First-principles data

Formula	Symmetry	Theory	Result
ordered Nb₇W₀.₅Mo₀.₅	Cmmm	r2SCAN	ε_2^inter(0.5 eV) 104; ε_2^inter(0.75 eV) 31; ε_2^inter(1 eV) 17; ε_2^inter(1.25 eV) 16; ε_2^inter(1.5 eV) 18; ε_2^inter(2 eV) 22
TiRh	P4/mmm	r2SCAN	ε_2^inter(3 eV) 20; ε_2^inter(5 eV) 12
TaNb₂W	Fm3̄m	r2SCAN	ε_2^inter(3 eV) 21; ε_2^inter(5 eV) 22
TaNbPdPt	P4mm	r2SCAN	ε_2^inter(3 eV) 22; ε_2^inter(5 eV) 14
NiRuZnSn	F4̄3m	r2SCAN	ε_2^inter(3 eV) 9.7; ε_2^inter(5 eV) 10
Sc₆AsN₂S₃	C2/m	r2SCAN	ε_2^inter(3 eV) 5.3; ε_2^inter(5 eV) 8.2
UBN	Cmcm	r2SCAN	ε_2^inter(3 eV) 11; ε_2^inter(5 eV) 6.8
Sc₈ZrN₆	R3̄	r2SCAN	ε_2^inter(0.5 eV) 25; ε_2^inter(0.75 eV) 21; ε_2^inter(1 eV) 18; ε_2^inter(1.25 eV) 24; ε_2^inter(1.5 eV) 16; ε_2^inter(2 eV) 12